Computed values

1. LaCu2InO4 in P-3m1, no. 164: r²SCAN shifted to the HSE06 gap long-wavelength refractive index 2.09, optical permittivity ε_opt 4.36, refractive index n (λ = 589 nm) 2.20, static electronic birefringence 0.133, birefringence at 589 nm 0.197, optical absorption edge at 1 μm⁻¹ (direct transitions only) 2.36 eV
2. C16H32In2N4 in P-1, no. 2: r2SCAN r2SCAN-calculated gap in the absence of spin-orbit effects 4.27 eV
3. MgHgSi in F-43m: r2SCAN modulus of rigidity 28 GPa, Young's modulus of elasticity 73 GPa
4. ZnO/Zn0.6875Mg0.3125O interface, coherently strained to (10−10)-oriented ZnO: HSE06 with spin–orbit coupling CBO (Zn0.6875Mg0.3125O relative to ZnO) 0.350 eV, theoretical bandgap of ZnO 2.471 eV, theoretical bandgap of Zn0.6875Mg0.3125O 3.125 eV